DFT results

Within DFT-PBEsol, HfVSi (#189) is found to have a unit-cell volume (Z = 3) of 140.6 Å³.